crystal	symmetry	functional	remark	result
ordered AlSb0.5As0.5	I-42d, tetragonal	HSE06 + SOC	-	undoped Seebeck coefficient (900 K) -228 μV/K
Zr3Pd4Bi2Sb2 (zirconium palladium bismuth antimonide)	I-42m, tetragonal	HSE06 + SOC	-	undoped Seebeck coefficient (a, 600 K) -5 μV/K; undoped Seebeck coefficient (a, 900 K) -40 μV/K; undoped Seebeck coefficient (c, 600 K) -243 μV/K; undoped Seebeck coefficient (c, 900 K) -200 μV/K
AgAsSe3F6	C2/m, monoclinic	r2SCAN + SOC	-	undoped Seebeck coefficient (best conducting, 900 K) 170 μV/K; undoped Seebeck coefficient (second, 900 K) -180 μV/K; undoped Seebeck coefficient (third, 900 K) -1019 μV/K
BeZnSn2As4 (beryllium zinc tin arsenide)	I-4, tetragonal	HSE06 + SOC	-	undoped Seebeck coefficient (600 K) -364 μV/K; undoped Seebeck coefficient (900 K) -190 μV/K
BiZnInS4 (bismuth zinc indium sulfide)	Imma, orthorhombic	r2SCAN + SOC	The undoped crystal's own electrons and holes change the coefficient by 10 μV/K or more up to 10¹⁹ per cm³ at 900 K, and the second set's often at heavier doping and lower temperature too. Those values hang on the gap, and on giving electrons and holes the same relaxation time. r2SCAN usually makes a gap too narrow. HSE06 gives these bands a gap of 1.20 eV	undoped Seebeck coefficient (a, 600 K) -462 μV/K; undoped Seebeck coefficient (a, 900 K) -326 μV/K; undoped Seebeck coefficient (b, 600 K) -281 μV/K; undoped Seebeck coefficient (b, 900 K) -180 μV/K; undoped Seebeck coefficient (c, 600 K) -355 μV/K; undoped Seebeck coefficient (c, 900 K) -264 μV/K
ScTaIr2Sb2 (scandium tantalum iridium antimonide)	Pmn2_1, orthorhombic	HSE06 + SOC	-	undoped Seebeck coefficient (a, 600 K) 428 μV/K; undoped Seebeck coefficient (a, 900 K) 283 μV/K; undoped Seebeck coefficient (b, 600 K) -956 μV/K; undoped Seebeck coefficient (b, 900 K) -659 μV/K; undoped Seebeck coefficient (c, 600 K) -275 μV/K; undoped Seebeck coefficient (c, 900 K) -221 μV/K
CdInAsS	R3m, rhombohedral	HSE06 + SOC	-	undoped Seebeck coefficient (a, 600 K) -320 μV/K; undoped Seebeck coefficient (a, 900 K) -229 μV/K; undoped Seebeck coefficient (c, 600 K) -719 μV/K; undoped Seebeck coefficient (c, 900 K) -510 μV/K
Ba8Bi4OF2	I4/mmm, tetragonal	HSE06 + SOC	-	undoped Seebeck coefficient (300 K) 339 μV/K; undoped Seebeck coefficient (600 K) 158 μV/K; undoped Seebeck coefficient (900 K) 87 μV/K
ZnWN2 (zinc tungsten nitride)	P6_3/mmc, hexagonal	r2SCAN + SOC	The undoped crystal's own electrons and holes change the coefficient by 10 μV/K or more up to 10¹⁸ per cm³ at 600 K and up to 10¹⁹ at 900 K, and the second set's often at heavier doping and lower temperature too. Those values, of which some even have their sign reversed, hang on the gap, and on giving electrons and holes the same relaxation time. r2SCAN usually makes a gap too narrow. HSE06 gives these bands a gap of 0.95 eV	undoped Seebeck coefficient (a, 600 K) -78 μV/K; undoped Seebeck coefficient (a, 900 K) -66 μV/K; undoped Seebeck coefficient (c, 300 K) -374 μV/K; undoped Seebeck coefficient (c, 600 K) -245 μV/K; undoped Seebeck coefficient (c, 900 K) -190 μV/K
RbCuO (rubidium copper oxide)	I4/mmm, tetragonal	r2SCAN + SOC	The undoped crystal's own electrons and holes change the coefficient by 10 μV/K or more up to 10¹⁸ per cm³ at 900 K, and the second set's often at heavier doping and lower temperature too. Those values hang on the gap, and on giving electrons and holes the same relaxation time. r2SCAN usually makes a gap too narrow; The holes are so heavy that they may hop rather than move in bands, which the calculation assumes	undoped Seebeck coefficient (a, 900 K) -902 μV/K; undoped Seebeck coefficient (c, 900 K) -25 μV/K
Ru2SbAs3	Pm	HSE06 + SOC	-	undoped Seebeck coefficient (best conducting, 300 K) 876 μV/K; undoped Seebeck coefficient (best conducting, 600 K) 495 μV/K; undoped Seebeck coefficient (best conducting, 900 K) 363 μV/K; undoped Seebeck coefficient (second, 300 K) 120 μV/K; undoped Seebeck coefficient (second, 600 K) -12 μV/K; undoped Seebeck coefficient (second, 900 K) -61 μV/K
Cu2HgSiSeS3	Cm	r2SCAN + SOC	The undoped crystal's own electrons and holes change the coefficient by 10 μV/K or more up to 10¹⁸ per cm³ at 600 K and up to 10¹⁹ at 900 K, and the second set's often at heavier doping and lower temperature too. Those values, of which some even have their sign reversed, hang on the gap, and on giving electrons and holes the same relaxation time. r2SCAN usually makes a gap too narrow. HSE06 gives these bands a gap of 1.39 eV	undoped Seebeck coefficient (best conducting, 300 K) -464 μV/K; undoped Seebeck coefficient (best conducting, 600 K) -314 μV/K; undoped Seebeck coefficient (best conducting, 900 K) -242 μV/K; undoped Seebeck coefficient (second, 300 K) -777 μV/K; undoped Seebeck coefficient (second, 600 K) -318 μV/K; undoped Seebeck coefficient (second, 900 K) -225 μV/K